compound & space group & case & method & result \\
\hline
InICl2 & P-1 & - & HSE & theoretical band gap 3.56 eV \\
O3-NaRhO2 & R-3m & interstitial H & DD-RSH-CAM & charge-state transition level (0/+1) referenced to the VBM 2.51 eV; charge-state transition level (0/+1) under the CBM 1.84 eV; charge-state transition level (−1/0) referenced to the VBM 3.49 eV; charge-state transition level (−1/0) under the CBM 0.86 eV \\
tetragonal Au₄Cu₂La & #138 & - & r²SCAN & heat of formation -0.40 eV atom⁻¹ \\
orthorhombic Ca₂TlKF₈ & #47 & - & r²SCAN & average net Bader charge per K atom 0.88 e; average net Bader charge per Tl atom 1.96 e; average net Bader charge per Ca atom 1.70 e; average net Bader charge per F atom -0.78 e \\
monoclinic Pr₄N₂Se₃ & #15 & - & r²SCAN & principal component of the electric field gradient at the nitrogen site 0.88 ×10²¹ V/m²; ηQ(N) 0.32; abs(CQ) for N 0.435 MHz; highest zero-field quadrupole resonance frequency of the N nuclei 0.360 MHz \\
orthorhombic Ge₂TeSe & #26 & - & HSE06+SOC & σ/τ at zero doping and T = 300 K 0.0019 ×10¹⁸ per Ω m s; σ/τ at zero doping and T = 600 K 0.24 ×10¹⁸ per Ω m s; σ/τ at zero doping and T = 900 K 1.6 ×10¹⁸ per Ω m s \\
Ta2WSe6 & C2/m & - & r2SCAN+rVV10 & volume 22.0 Å3/atom \\
monoclinic MgLiKBr₄ & #11 & - & r2SCAN+rVV10 & minimum Mg–Br interatomic distance 2.48 Å; minimum Li–Br interatomic distance 2.52 Å; minimum K–Br interatomic distance 3.26 Å \\
rhombohedral Co₉WVTi & #160 & - & PET-OMat-S (machine-learned potential) & heat of formation -0.18 eV atom⁻¹ \\
triclinic MnCo₃La₄O₁₂ & #2 & - & r2SCAN+U & √⟨u_a²⟩ of Mn at 298 K 0.054 Å; u_rms(Mn) along b at 298 K 0.055 Å; r.m.s. amplitude of thermal vibration of Mn along the c-axis at T = 298 K 0.056 Å; √⟨u_a²⟩ of O at 298 K 0.083 Å; u_rms(O) along b at 298 K 0.089 Å; r.m.s. amplitude of thermal vibration of O along the c-axis at T = 298 K 0.085 Å \\
Rb3Pb2I2Br5 & I4/mmm & - & r2SCAN+rVV10 & electron effective mass m* 0.33 m₀ \\
Zn3In2Te6 & R3 & - & Boltzmann equation in the hybrid HSE06 & relative weight of the Wigner coherence term in κ_lat at 300 K (BTE with the HSE06 hybrid functional) 2.19 %; ratio of largest to smallest principal lattice thermal conductivity at 300 K from the phonon Boltzmann equation at the HSE06 level 1.09; HSE06-BTE phonon thermal conductivity at 300 K, minimised over all directions 2.90 W/(m·K); phonon ⟨Γ/ω⟩ at 300 K (HSE06, BTE) 1.55 %; directionally averaged HSE06 κL at 300 K 2.98 W/(m·K) \\
Zr2TiIr2In3 & Amm2 & - & r²SCAN & unscreened intraband plasma energy 2.64 eV; smallest principal Drude plasma energy ħω_p 1.74 eV; lowest bulk plasmon energy 14.09 eV; localized surface plasmon resonance quality factor −ε1/ε2 at 633 nm 0.04; total solar absorptance of an opaque surface 40 %; luminous transmittance of a 10 nm thick film 19 % \\
orthorhombic Ru₂ThSiC & #63 & - & r²SCAN & Si 3p-band center vs. EF (occupied states) -3.66 eV; electron occupation of the 2p subshell per carbon atom 2.9; C 2p-band center vs. EF (occupied states) -4.46 eV \\
tetragonal RbInPO₅H & #96 & - & r2SCAN+SOC & valence-band spin splitting 10 meV; spin-orbit-induced spin splitting in the conduction band 0.00 meV \\
tetragonal AlZn₂AgS₄ & #121 & - & r²SCAN & theoretical band gap 2.42 eV \\